Calculated properties

Q: What does r2SCAN+rVV10 give for monoclinic InMnLaSe3 (P2_1/m)?
A: The unit cell volume (Z = 2) is 330.0 Å³.

Q: What does PET-MAD-S 1.6 (machine-learned potential) give for W8AlGa3 (Immm)?
A: The cell volume is 370.8 Å³ and the number of formula units Z is 2.

Q: What does MACE-MPA-0 (machine-learned potential) give for stillwellite-type strontium borophosphate?
A: The volume of the conventional unit cell (Z = 3) is 288.0 Å³.

Q: What does GGA-PBE give for rhombohedral perovskite potassium metaniobate?
A: The unit-cell volume (hexagonal axes, Z = 3) is 200.6 Å³.